r2SCAN+U run on ZnCoO3 (C2/c), T = 300 K finished: lattice thermal conductivity = 11 W m⁻¹ K⁻¹, k_L (no isotope scattering) = 11 W m⁻¹ K⁻¹, κ_L at 100 nm grain size = 5.4 W m⁻¹ K⁻¹, lattice thermal diffusivity = 3.6 mm²/s, isochoric heat capacity Cv = 3.01 MJ/(m³ K), anharmonic phonon linewidth as a percentage of phonon frequency (weighted by heat capacity) = 1.3